Simulation summary

* BaSnF₆(145̄0) surface in R3̄, no. 148, terminated by F (out of BaSnF₂), with a half-occupied layer of F, a half-occupied layer of F, BaSnF (out of BaSnF₂) and 2 F beneath: r²SCAN filled surface states above valence top 0.61 eV, tensile surface stress averaged over directions 0.6 N/m
* CrGeSbO₆(110) surface in P4₂nm, no. 102, terminated by 3 O, with Cr₂Ge₂Sb₂O₆ beneath: r2SCAN+U filled surface states above valence top 1.00 eV, empty surface states below conduction bottom 0.74 eV, tensile surface stress averaged over directions 0.8 N/m
* high-temperature Ba₃Y(BO₃)₃(101̄1) surface, terminated by a half-occupied layer of YO₂, with 2 O beneath: r²SCAN filled surface states above valence top 0.91 eV, empty surface states below conduction bottom 1.17 eV, tensile surface stress averaged over directions 0.1 N/m
* CoCl₂·H₂O(010) surface in Pna2₁, no. 33, H-terminated, with O beneath: r2SCAN+U+rVV10 filled surface states above valence top 0.15 eV, tensile surface stress averaged over directions 0.1 N/m